We ran r²SCAN with HSE06's opening on amorphous SiO2/largely crystalline HfO2 with a mixed oxide layer of 75% Ti and 25% Li (remark: a learned potential made the glass) and found that its calculated energy gap of the slab is 4.194 eV.